| crystal | space group | system | theory | remark | result |
|---|---|---|---|---|---|
| calcium vanadium oxide (CaV2O6) | C2/m | Va_O×, 4i, frac. coords. 0.09 0 0.73, μ_O at the O-rich limit | r²SCAN | may be in an excited spin state | E_f (unrelaxed) 4.56 eV |
| melt-quenched amorphous Ga24Se76 | - | - | r2SCAN+rVV10 | a learned potential made the glass | ρ 4.473 g cm⁻³; Young's modulus E 19.632 GPa; average coordination number 2.707; bond length (mean) 2.411 angstrom; energy of formation from the elements -0.305 eV atom⁻¹ |